Computed values

BaCu2Ga intermetallic (#194) by DFT-r2SCAN => g(EF) 0.48 per eV per atom
LaIr4In2Ge4 (lanthanum iridium indium germanide) (#121) by DFT-r2SCAN => g(EF) 0.26 per eV per atom
Ir2Te2BrCl (Pmm2) by r²SCAN+rVV10 => g(EF) 0.049 per eV per atom
Ag4Cl5 (silver chloride) (#2) by r²SCAN+rVV10 => g(EF) 0.57 per eV per atom
FeCo2Ni (Cmme) by DFT-r2SCAN => g(EF) 0.54 per eV per atom
La5Si3P (#193) by DFT-r2SCAN => g(EF) 0.058 per eV per atom
Nb6MoIr intermetallic (#38) by DFT-r2SCAN => g(EF) 0.51 per eV per atom
Ti8VGa2 intermetallic (#71) by DFT-r2SCAN => g(EF) 0.94 per eV per atom